Computed values

TASK run on ordered Zr₀.₅Ti₀.₅B₂ in P6/mmm finished: mean density of states in a window of roughly ±0.4 eV centred on E_F = 0.117 states/eV per atom
LDA run on B2 VRu in Pm-3m, Bi substituting for Ru, 1 in 16 finished: mean density of states in a window of roughly ±0.4 eV centred on E_F = 1.530 states/eV per atom